Computed values

According to r²SCAN, MgHg4S4Se (R3m) has a lattice parameter a of 4.203 Å, a c-axis lattice parameter of 51.08 Å, a theoretical density of 6.590 g/cm3, a mean NN distance of 2.544 Å, a shortest Mg–neighbor distance in the first coordination shell of 2.450 Å and a longest Mg bond length in the first coordination shell of 2.558 Å.
According to HSE06, a vacancy of O next to interstitial H in HfZrO4 (Pc) (an ordered alloy) has a M_tot (q = +3) of 0 μB, a M_tot (q = -1) of 0 μB, a M_tot (q = -2) of 1 μB and a M_tot (q = -3) of 0 μB.
According to r2SCAN+rVV10 with HSE06 band edges, the point defect Va_Sr in SrMg2Sb2 (P-3m1) (defect formation energy minimized over growth conditions) has a defect formation energy at mid-gap of 0.88 eV.
According to r²SCAN, TiCuGe (Pnma) has a principal EFG component Vzz at the Ti site of -1.84 ×10²¹ V/m², an EFG asymmetry parameter η at the Ti site of 0.52, a Ti quadrupolar coupling magnitude of 11.0 MHz, a frequency of the uppermost Ti NQR line of 2.29 MHz, a principal EFG component Vzz at the Cu site of 0.85 ×10²¹ V/m² and an EFG asymmetry parameter η at the Cu site of 0.77.
According to r2SCAN+U, Na3Ca2PuO6 (C2/m) has a VBM offset between the two spin channels of 0.75 eV and a conduction band edge splitting ΔEc between spin channels of 0.40 eV.
At the r²SCAN level, Na6Pb3P4S16 (R3m) (remark: signs depend on the cell's orientation) shows a piezoelectric stress coefficient e15 of 0.10 C/m2, a piezoelectric stress coefficient e22 of 0.22 C/m2, a piezoelectric stress coefficient e31 of 0.36 C/m2 and a piezoelectric stress coefficient e33 of 0.41 C/m2.
According to SCAN+rVV10, In5GaP6 (P-4m2) (remark: doubtful: the cell isn't fully relaxed) has a mean atomic volume of 24.4 A^3/atom.
At the r2SCAN with HSE06 band edges level, the point defect Sn_Sb in half-Heusler TiCoSb shows an acceptor ionization energy (0/−1) of 0.03 eV and a transition level ε(0/−1) measured down from the CBM of 1.38 eV.
At the r2SCAN+rVV10 level, Nb(110) [Im-3m] grown on PdSe2(001) [Pbca] (remark: this method failed a lab check: work of separation) shows an interfacial work of separation of 2.87 J m-2.
At the r2SCAN with HSE06 band edges level, the point defect F_Te in Cu2HfTe2Se (C2/m) (Wyckoff 4i, at 0.42 0 0.63 in direct coordinates) shows a transition level ε(+1/0) measured from the VBM of 0.82 eV and a donor ionization energy (+1/0) of 0.07 eV.
According to HSE06, Ba2CaFeO6 (Fm-3m) has a calculated bandgap energy of 0.00 eV.
According to rVV10, Cl (Cmce) (under 8 GPa) has a lowest q = 0 optical phonon frequency ν_opt (minus sign if imaginary) of 78.77 cm^-1.
At the LDA level, Mg2SnSiAs4 (I-4) shows an electron band mass of 0.10 m_e.
At the SevenNet-l3i5 (machine-learned potential) level, Lu (P6_3/mmc) (-1.5% uniaxial deformation along [11-20]) shows a lowest q = 0 optical phonon frequency ν_opt (minus sign if imaginary) of 54.11 cm^-1.
At the r2SCAN+rVV10 shifted to the HSE06 gap level, La5AuSe8 (I-4) shows a no(589 nm) of 3.98 and a refractive index n in the crystallographic c direction at λ = 589 nm of 3.38.
At the r2SCAN+rVV10 level, C11H16N4O5 (P21) shows a 2p orbital population per C atom (occupied states) of 2.5, a normalized first moment of the occupied C 2p projected density of states about the VBM of -5.58 eV, a 1s orbital population per H atom (occupied states) of 0.6, a normalized first moment of the occupied H 1s projected density of states about the VBM of -6.42 eV, a 2p orbital population per O atom (occupied states) of 4.7 and a normalized first moment of the occupied O 2p projected density of states about the VBM of -3.73 eV.